{"formula": "B1 NY", "xc": "DFT-r2SCAN", "volume of the conventional unit cell [Å³]": 117.4, "number of formula units Z": 4}
{"formula": "Al6GaInP8", "sg": "No. 8", "xc": "DFT-HSE06", "cell volume V (32 atoms) [Å³]": 673.5, "volume per atom [Å³]": 21.05}
{"formula": "V7Ge", "sg": "Im-3m", "xc": "DFT-r2SCAN", "cell volume [Å³]": 211.7, "number of formula units Z": 2}
{"formula": "BiTe2Tl", "sg": "No. 166", "xc": "rev-vdW-DF2", "cell volume (hexagonal axes) [Å³]": 422.0, "number of atoms in the cell": 12, "volume per atom [Å³]": 35.17}
{"formula": "AsH4P3Ra4", "sg": "No. 160", "xc": "PET-MAD-S 1.6 (machine-learned potential)", "unit cell volume (hexagonal axes, Z = 3) [Å³]": 958.8, "volume per atom [Å³]": 26.63}
{"formula": "Ge5Si11", "sg": "No. 6", "xc": "GFN1-xTB (tight binding)", "volume of the unit cell [Å³]": 362.5, "number of formula units Z": 1, "volume per atom [Å³]": 22.66}
{"formula": "AsAuSn", "sg": "No. 156", "xc": "DFT-PBEsol", "cell volume (3 atoms) [Å³]": 64.23}
{"formula": "Cu2MoPt3", "sg": "No. 123", "xc": "PET-MAD-S 1.6 (machine-learned potential)", "conventional cell volume (Z = 1) [Å³]": 84.53}
{"formula": "CsNaS2Zn", "sg": "No. 15", "xc": "PET-OMAD-S (machine-learned potential)", "unit cell volume (Z = 4) [Å³]": 514.6}
{"formula": "Ag6Ga5", "sg": "No. 12", "xc": "DFT-r2SCAN", "unit cell volume (22 atoms) [Å³]": 386.5}
{"formula": "RhTa8", "sg": "No. 139", "xc": "DFT-r2SCAN", "unit cell volume (18 atoms) [Å³]": 313.9, "volume per atom [Å³]": 17.44}
{"formula": "BaPbHf2O6", "sg": "Pmm2", "xc": "MACE-MPA-0+D3(BJ) (machine-learned potential)", "volume of the unit cell (Z = 1) [Å³]": 145.2, "volume per atom [Å³]": 14.52}
{"formula": "Fe5Na3O9", "sg": "No. 15", "xc": "r2SCAN+U", "unit cell volume (68 atoms) [Å³]": 858.8, "volume per atom [Å³]": 12.63}
{"formula": "CdMgP4Sn2", "sg": "No. 82", "xc": "HSEsol", "unit-cell volume (16 atoms) [Å³]": 393.6}
{"formula": "TiAl", "sg": "Cm", "xc": "DFT-r2SCAN", "unit cell volume (Z = 6) [Å³]": 194.0}
{"formula": "Mo2CoNiSi2", "sg": "F-43m", "xc": "DFT-r2SCAN", "unit cell volume (96 atoms) [Å³]": 1353, "volume per atom [Å³]": 14.10}
{"formula": "KGe2SbTe4", "sg": "R-3m", "xc": "r2SCAN+rVV10", "conventional cell volume (hexagonal axes, Z = 3) [Å³]": 735.1, "volume per atom [Å³]": 30.63}
{"formula": "hexagonal perovskite Cl3NiRb", "xc": "PET-OMat-S (machine-learned potential)", "conventional cell volume [Å³]": 257.1, "number of formula units Z": 2}
{"formula": "C15 Al2Ca", "xc": "r2SCAN-L", "cell volume V [Å³]": 497.5, "number of atoms in the cell": 24}
{"formula": "AlInSb2", "sg": "No. 122", "xc": "r2SCAN+rVV10", "conventional cell volume [Å³]": 507.2, "number of formula units Z": 4, "volume per atom [Å³]": 31.70}
{"formula": "TeVZr", "sg": "No. 129", "xc": "r2SCAN+rVV10", "unit cell volume [Å³]": 136.3, "number of atoms in the cell": 6}
{"formula": "AuCdNaS2Se2Si", "sg": "No. 1", "xc": "DFT-PBEsol", "cell volume (8 atoms) [Å³]": 189.1}
{"formula": "Co2NiSi6", "sg": "I4/mmm", "xc": "PET-OMat-S (machine-learned potential)", "volume of the unit cell (Z = 2) [Å³]": 231.8}
{"formula": "S8Sn2TiZr", "sg": "No. 10", "xc": "PBE+D3(BJ)", "conventional cell volume [Å³]": 255.5, "number of atoms in the cell": 12}